DFT results

TlSe-type thallium indium disulfide (I4/mcm) was studied in r2SCAN+rVV10, where its energy separation ΔE to the next valence band equals 1.08 eV.

MgZrRhCu (F-43m) was studied in r2SCAN, where its ε′(633 nm) equals 2.7 and its absorptive part ε_2 of the complex permittivity for 633 nm light equals 10.

Within r2SCAN, TiNb3In2C2 (P3m1) is found to have a V_zz(Ti) of 2.16 ×10²¹ V/m², an asymmetry parameter of the electric field gradient at Ti of 0.00, a magnitude of C_Q(Ti) of 12.9 MHz and a highest Ti NQR frequency of 2.77 MHz.

a Cu(111) contact to 1L GaS was studied in r2SCAN+rVV10 with HSE06 band edges (remark: this method failed a lab check: a barrier's change between two contacts, against spectra), where its φ_Bn equals 0.554 eV and its φ_Bp equals 2.72 eV.

Lu2Mn2O7 (Fd-3m) was studied in r2SCAN, where its atomic volume equals 10.7 Å³/atom.

Y2In3Ge (Pmm2) was studied in r2SCAN, where its D_calc equals 6.67 g/cm³.

La₂RhB₁₀ (Pbam) was studied in r2SCAN, where its imaginary part of the dielectric constant due to interband transitions at 3 eV equals 9.8 and its imaginary part of the dielectric constant due to interband transitions at 5 eV equals 8.0.

Within r2SCAN+rVV10 shifted to the HSE06 gap, Ge₄Te₉ (Pca2₁) is found to have a calculated absorption onset energy minus bandgap of 0.23 eV, a direct absorption edge (α = 10 μm⁻¹) of 1.81 eV, an α at 589 nm (direct transitions only) of 20 per μm and an ideal solar conversion efficiency of a 0.5 micron thick PV cell without phonon-assisted absorption of 27.0 %.

Within PBEsol, AuAgIn₂ (P3m1) (same cell size and shape as AuCuIn₂) is found to have an average distance from each atom to its closest neighbor of 2.784 Å and a ⟨d⟩ from the Ag site to its 6 NNs of 2.790 Å.

Ag₄Zn (C2/m) was studied in r2SCAN, where its density of states at the Fermi level equals 0.26 per eV per atom.

Sc₂Pd (Fd3̄m) was studied in r2SCAN+rVV10, where its atomic volume equals 19.9 Å³/atom.

Within CHGNet 0.3.0 (machine-learned potential), Nb₂C (diniobium carbide) (P3̄m1) is found to have a lowest Γ-point phonon frequency excluding acoustic modes (imaginary reported as negative) of 68.03 cm^-1.

NaBaCdAs2 (C2/m) was studied in r2SCAN+rVV10, where its energy above the convex hull equals 55 meV per atom, its energy of cohesion equals 2.95 eV atom⁻¹ and its D_calc equals 5.09 g/cm³.

PbCd₄Se₂Te₃ (I4̄m2) was studied in MS0, where its harmonic mean of the directional hole effective masses equals 0.971 m0.

Within r2SCAN, GaV₄Te₄Se₄ (F4̄3m) is found to have an asymmetry parameter of the electric field gradient at Te of 0.00, a V_zz(Se) of -9.05 ×10²¹ V/m² and an asymmetry parameter of the electric field gradient at Se of 0.00.

Sr5Ir2Zn5 (C2/m) was studied in r2SCAN, where its plasma frequency ω_p equals 2.77 eV, its square root of the mean-square Fermi velocity equals 3.95 ×10⁵ m/s, its ρλ equals 29.1 ×10⁻¹⁶ Ω m², its min. plasma freq. equals 2.08 eV, its largest principal value of ω_p equals 3.23 eV and its ρ × λ (best axis) equals 23.7 ×10⁻¹⁶ Ω m².